Simulation summary

## Co4 Fe4 Ni4 Pd3 Pt1 (C2/m)
DFT-r2SCAN results
volume of the unit cell (Z = 2): 394.0 Å³
volume per atom: 12.31 Å³

## Al1 Ca2 Ge3 (Pnma)
DFT-r2SCAN results
unit cell volume: 548.4 Å³
number of atoms in the cell: 24

## Al1 Cu1 Rh1 (Fmmm)
SevenNet-l3i5 (machine-learned potential) results
remark: doubtful
unit cell volume (Z = 8): 395.4 Å³

## Br1 Ca1 Cl1 H4 O2 (Cm)
DFT-PBEsol results
unit cell volume (18 atoms): 313.3 Å³

## Ag2 Sn1 Te3 (Cc)
DFT-r2SCAN results
unit-cell volume: 805.4 Å³
number of formula units Z: 4

## Al2 La1 Y1 (I4/mmm)
DFT-PBEsol results
unit cell volume: 195.8 Å³
number of formula units Z: 2

## Cu1 Fe1 Sb1 (P4/nmm)
DFT-PBE results
unit cell volume: 96.90 Å³
number of formula units Z: 2

## K4H(OH)3 (R3m)
DFT-r2SCAN results
unit-cell volume (hexagonal axes): 532.3 Å³
number of atoms in the cell: 33
volume per atom: 16.13 Å³

## Nb2Mo3 (R-3m)
r²SCAN+D3(BJ) results
volume of the conventional unit cell (hexagonal axes, Z = 3): 243.9 Å³

## Au1 In1 Sn1 (C2/m)
PET-OMat-S (machine-learned potential) results
cell volume V (12 atoms): 308.2 Å³
volume per atom: 25.68 Å³

## Ni2AgPb (Fm-3m)
DFT-PBEsol results
unit cell volume (16 atoms): 237.4 Å³

## Au1 Co5 Sn2 (Amm2)
DFT-PBEsol results
volume of the unit cell: 213.2 Å³
number of atoms in the cell: 16